Computed values

According to r2SCAN + SOC, GaMnPd$_{2}$ (space group I4/mmm) has a magnetic anisotropy constant K of 0.50 MJ/m³ and an E$_{MCA}$ of 0.18 meV per magnetic atom.